First-principles data

formula, symmetry, system, functional, remark, result
α-quartz SiO2, -, interstitial Cu atom neighboring S on the O site, DFT (r2SCAN), S_O–Cu_i(+2) is lower with its parts further apart, pairing energy (positive means attraction) for (S(O)-Cu(i))•• from S(O)• + Cu(i)• 0.26 eV
bixbyite In2O3, Ia-3, Al on In's site next to Ga on In's site, hybrid DFT (HSE06), -, "pairing energy (positive means attraction) for Fermi level at the host's own trapped hole's level -0.02 eV; pairing energy (positive means attraction) for E_F = E_v + E_g/2 -0.14 eV; pairing energy (positive means attraction) for n-type limit, E_F = E_c -0.14 eV; pairing energy (positive means attraction) for neutral defects -0.14 eV"
ZnO, -, Na on the Zn site neighboring In on the Zn site, hybrid DFT (HSE06), a level of Na_Zn may be missing, "pairing energy (positive means attraction) for p-type limit, E_F = E_v 0.50 eV; pairing energy (positive means attraction) for E_F = E_v + E_g/2 0.50 eV; pairing energy (positive means attraction) for n-type limit, E_F = E_c 0.50 eV; pairing energy (positive means attraction) for neutral defects 3.03 eV"
beta-Ga2O3, C2/m, vacancy of Ga next to interstitial H, hybrid DFT (HSE06), the host may rearrange around v_Ga–H_i(+1); v_Ga–H_i can rearrange into a lower defect; v_Ga can rearrange into a lower defect, pairing energy (positive means attraction) for (V(Ga)-H(i))• from V(Ga)× + H(i)• 1.90 eV
CuAu-type InGaAs2, -, "Zn on the Ga site neighboring Si on the In site, ordered alloy", hybrid DFT (HSE06), -, "pairing energy (positive means attraction) for p-type limit, E_F = E_v 0.29 eV; pairing energy (positive means attraction) for E_F = E_v + E_g/2 0.29 eV; pairing energy (positive means attraction) for n-type limit, E_F = E_c 0.29 eV; pairing energy (positive means attraction) for neutral defects 0.92 eV"
sinoite (Si2N2O), -, antisite O on the N sublattice neighboring antisite O on the N sublattice, DFT (r2SCAN), the host may rearrange around O_N–O_N(-1), pairing energy (positive means attraction) for (O(N)-O(N))′ from O(N)′ + O(N)× 1.41 eV
AlN, -, interstitial H atom neighboring an interstitial H atom, hybrid DFT (HSE06), -, pairing energy (positive means attraction) for (H(i)-H(i))•• from H(i)• + H(i)• -0.28 eV; pairing energy (positive means attraction) for (H(i)-H(i))× from H(i)′ + H(i)• 1.60 eV; pairing energy (positive means attraction) for (H(i)-H(i))′′ from H(i)′ + H(i)′ -0.36 eV
cubic Y2O3, Ia-3, vacancy on the Y sublattice neighboring Zr on the Y site, hybrid DFT (HSE06), the host may rearrange around Zr_Y–v_Y(+1), pairing energy (positive means attraction) for (Zr(Y)-V(Y))• from Zr(Y)• + V(Y)× 0.34 eV
anatase TiO2, I4_1/amd, N on the O site neighboring Al on the Ti site, DFT (r2SCAN), Al_Ti–N_O(+6) may not be converged; the host may rearrange around N_O(+7); N_O(+7) may not be converged, pairing energy (positive means attraction) for (Al(Ti)-N(O))•••••• from Al(Ti)′ + N(O)••••••• 1.83 eV
theta-Al2O3, -, Hf on the Al site neighboring F on the O site, hybrid DFT (HSE06), -, "pairing energy (positive means attraction) for p-type limit, E_F = E_v -0.88 eV; pairing energy (positive means attraction) for E_F = E_v + E_g/2 -0.88 eV; pairing energy (positive means attraction) for n-type limit, E_F = E_c 1.67 eV; pairing energy (positive means attraction) for neutral defects 1.44 eV"
rhombohedral LaAlO3, -, N on the O site neighboring N on the O site, DFT (r2SCAN), -, pairing energy (positive means attraction) for (N(O)-N(O))× from N(O)× + N(O)× 0.83 eV
A-La2O3, -, N on the O site neighboring Al on the La site, PBE0, the host may rearrange around Al_La–N_O(+7); Al_La–N_O(+7) may not be converged; the host may rearrange around N_O(+7); N_O(+7) may not be converged, pairing energy (positive means attraction) for (Al(La)-N(O))••••••• from Al(La)× + N(O)••••••• 1.69 eV
Si, -, N on a lattice site neighboring N on a lattice site, hybrid DFT (HSE06), -, "pairing energy (positive means attraction) for p-type limit, E_F = E_v 1.74 eV; pairing energy (positive means attraction) for E_F = E_v + E_g/2 2.67 eV; pairing energy (positive means attraction) for n-type limit, E_F = E_c 2.23 eV; pairing energy (positive means attraction) for neutral defects 2.67 eV"
β-Si3N4, -, vacancy on the Si sublattice neighboring Hf on the Si site, PBE0, Hf_Si–v_Si(0) can rearrange into a lower defect; the host may rearrange around Hf_Si–v_Si(0); Hf_Si–v_Si can rearrange into a lower defect; v_Si can rearrange into a lower defect, pairing energy (positive means attraction) for (Hf(Si)-V(Si))× from Hf(Si)× + V(Si)× 1.82 eV
HfSiO4, I41/amd, vacancy of O next to a vacancy of Si, DFT (r2SCAN), v_O–v_Si can rearrange into a lower defect; v_Si(-4) may not be converged; v_Si can rearrange into a lower defect, pairing energy (positive means attraction) for (V(O)-V(Si))′′ from V(O)•• + V(Si)′′′′ 5.93 eV; pairing energy (positive means attraction) for (V(O)-V(Si))′′′ from V(O)• + V(Si)′′′′ 3.37 eV
HfZrO4, Pc, "Mg on the Hf site neighboring La on the Zr site, ordered alloy", hybrid DFT (HSE06), the host may rearrange around La_Zr–Mg_Hf(-1); the host may rearrange around Mg_Hf(0), pairing energy (positive means attraction) for (La(Zr)-Mg(Hf))′ from La(Zr)′ + Mg(Hf)× 1.04 eV
MgO, -, Ti on the Mg site neighboring Na on the Mg site, DFT (r2SCAN), -, pairing energy (positive means attraction) for (Na(Mg)-Ti(Mg))• from Na(Mg)′ + Ti(Mg)•• 0.98 eV; pairing energy (positive means attraction) for (Na(Mg)-Ti(Mg))× from Na(Mg)′ + Ti(Mg)• 0.54 eV; pairing energy (positive means attraction) for (Na(Mg)-Ti(Mg))′ from Na(Mg)′ + Ti(Mg)× 0.10 eV
CdTe, -, Na on the Cd site neighboring Na on the Cd site, hybrid DFT (HSE06), -, "pairing energy (positive means attraction) for E_F = E_v + E_g/2 -0.33 eV; pairing energy (positive means attraction) for n-type limit, E_F = E_c -0.33 eV"
rutile GeO2, -, N on the O site neighboring Ga on the Ge site, hybrid DFT (HSE06), Ga_Ge–N_O(+4) may not be converged; N_O(+5) can rearrange into a lower defect; N_O(+5) may not be converged; the host may rearrange around N_O(+5), "pairing energy (positive means attraction) for p-type limit, E_F = E_v 3.17 eV"
monoclinic ZrO2, -, O self-interstitial neighboring Cl on the O site, hybrid DFT (HSE06), Cl_O–O_i(0) has rearranged away from the named sites, pairing energy (positive means attraction) for neutral defects 2.63 eV
baddeleyite-type HfO2, -, vacancy on the O sublattice neighboring Ca on the Hf site, hybrid DFT (HSE06), -, pairing energy (positive means attraction) for (Ca(Hf)-V(O))× from Ca(Hf)′′ + V(O)•• 1.69 eV; pairing energy (positive means attraction) for (Ca(Hf)-V(O))′ from Ca(Hf)′′ + V(O)• 1.02 eV; pairing energy (positive means attraction) for (Ca(Hf)-V(O))′′ from Ca(Hf)′′ + V(O)× 0.11 eV
molybdenite (MoS2), P6_3/mmc, Nb on the Mo site neighboring C on the S site, DFT (r2SCAN), -, pairing energy (positive means attraction) for (C(S)-Nb(Mo))′ from C(S)× + Nb(Mo)′ -0.19 eV; pairing energy (positive means attraction) for (C(S)-Nb(Mo))′′ from C(S)′ + Nb(Mo)′ -0.69 eV
monoclinic InGaZnO4, P2/m, "Sn on the Ga site neighboring Li on the Zn site, ordered alloy", hybrid DFT (HSE06), -, "pairing energy (positive means attraction) for p-type limit, E_F = E_v -0.09 eV; pairing energy (positive means attraction) for E_F = E_v + E_g/2 0.49 eV; pairing energy (positive means attraction) for n-type limit, E_F = E_c 0.49 eV; pairing energy (positive means attraction) for neutral defects 2.87 eV"
cassiterite (SnO2), -, interstitial H atom neighboring F on the O site, hybrid DFT (HSE06), -, pairing energy (positive means attraction) for (F(O)-H(i))•• from F(O)• + H(i)• -0.33 eV
4H-SiC, P6_3mc, antisite Si on the C sublattice neighboring P on the C site, hybrid DFT (HSE06), -, pairing energy (positive means attraction) for (P(C)-Si(C))•• from P(C)• + Si(C)• -0.24 eV; pairing energy (positive means attraction) for (P(C)-Si(C))• from P(C)• + Si(C)× -0.01 eV
GaP, -, vacancy on the P sublattice neighboring O on the P site, hybrid DFT (HSE06), the host may rearrange around O_P–v_P(+2); O_P–v_P can rearrange into a lower defect; v_P can rearrange into a lower defect, pairing energy (positive means attraction) for (O(P)-V(P))•• from O(P)• + V(P)• 0.25 eV
diamond (C), -, C self-interstitial neighboring N on a lattice site, hybrid DFT (HSE06), -, pairing energy (positive means attraction) for (N(C)-C(i))• from N(C)• + C(i)× 2.91 eV; pairing energy (positive means attraction) for (N(C)-C(i))× from N(C)× + C(i)× 5.62 eV; pairing energy (positive means attraction) for (N(C)-C(i))′ from N(C)× + C(i)′ 5.83 eV
zinc-blende ZnS, F-43m, Al on Zn's site next to a vacancy of S, hybrid DFT (HSE06), -, "pairing energy (positive means attraction) for p-type limit, E_F = E_v -1.57 eV; pairing energy (positive means attraction) for E_F = E_v + E_g/2 -0.28 eV; pairing energy (positive means attraction) for n-type limit, E_F = E_c 0.91 eV; pairing energy (positive means attraction) for neutral defects 0.49 eV"
ZnSe, -, interstitial H atom neighboring a vacancy on the Zn sublattice, DFT (r2SCAN), the host may rearrange around v_Zn–H_i(+1), pairing energy (positive means attraction) for (V(Zn)-H(i))• from V(Zn)× + H(i)• 0.84 eV
wurtzite GaN, P63mc, Be on Ga's site next to a vacancy of Ga, hybrid DFT (HSE06), Be_Ga–v_Ga(+2) can rearrange into a lower defect; the host may rearrange around Be_Ga–v_Ga(+2); Be_Ga–v_Ga can rearrange into a lower defect, pairing energy (positive means attraction) for (Be(Ga)-V(Ga))•• from Be(Ga)× + V(Ga)• + h⁺ 1.36 eV
zinc-blende GaSb, F-43m, Be on Ga's site next to Be on Ga's site, hybrid DFT (HSE06), -, pairing energy (positive means attraction) for (Be(Ga)-Be(Ga))′′ from Be(Ga)′ + Be(Ga)′ -0.26 eV